First-principles data

When BaCuB2O5 (space group C2) is calculated with GGA-PBEsol, the cell volume V is 233.8 Å³, the number of formula units Z is 2 and the volume per atom is 12.99 Å³.
We ran r²SCAN on Tb2HfAl9 (space group P4/mmm) and found that its cell volume (12 atoms) is 219.1 Å³.
We ran r²SCAN+U+rVV10 on TlMnBr4 (space group P-1) and found that its conventional cell volume is 182.2 Å³, its number of atoms in the cell is 6 and its volume per atom is 30.36 Å³.
We ran GGA-PBE on NbRuO4 (space group P21/c) and found that its unit cell volume (Z = 2) is 124.4 Å³.
We ran GGA-PBE on RuRh2B2 (space group R3m) and found that its unit-cell volume (hexagonal axes, 15 atoms) is 167.2 Å³.
We ran r²SCAN+U on Mg2NiIrO6 (space group R3) and found that its unit cell volume (hexagonal axes, Z = 3) is 308.4 Å³.
When CuMo8 (space group I4/mmm) is calculated with GGA-PBEsol, the cell volume V (18 atoms) is 269.8 Å³.
We ran r²SCAN on Fe6AlB2 (space group Immm) and found that its cell volume is 371.9 Å³, its number of atoms in the cell is 36 and its volume per atom is 10.33 Å³.